Calculated properties

compound; space group; theory; result
orthorhombic GdRbS₃Zn; Cmcm; HSE06; theoretical smallest direct gap 3.72 eV
rhombohedral CaO₄V₂; R3m; r²SCAN+U; "effective hole mass parallel to the ab plane 7.6 m0; hole mass parallel to the c-axis 11 m0"
rhombohedral AlCTi₂; R3m; HSE12; average volume per atom 14 Å³ per atom
orthorhombic Al₂Ga₄Sr; Immm; r²SCAN; "mean atoms-in-molecules (AIM) charge on Sr 1.32 e; mean atoms-in-molecules (AIM) charge on Ga -0.90 e; mean atoms-in-molecules (AIM) charge on Al 1.15 e"
BiScO₃/Ba₀.₅Sr₀.₅HfO₃ interface, pseudomorphic on Ba₀.₅Sr₀.₅HfO₃(001); -; a dielectric-dependent hybrid + SOC; "VBO (BiScO₃ relative to Ba₀.₅Sr₀.₅HfO₃) 0.989 eV; theoretical E_g(BiScO₃) 3.422 eV; theoretical E_g(Ba₀.₅Sr₀.₅HfO₃) 6.000 eV"
Rb2HgNp3O12; C2/m; r²SCAN; m_e* along b 22 m0
La4YSe5; I4/m; r²SCAN+rVV10; "V_zz(La) 1.70 ×10²¹ V/m²; (V_xx − V_yy)/V_zz at the La site 0.42; abs(C_Q) for La 8.47 MHz; max. NQR freq. (La) 1.78 MHz; V_zz(Y) 3.98 ×10²¹ V/m²; (V_xx − V_yy)/V_zz at the Y site 0.00"
tetragonal Ir₃Mo₂Zn; P4/mmm; r²SCAN; electronic DOS at the Fermi energy 0.49 per eV per atom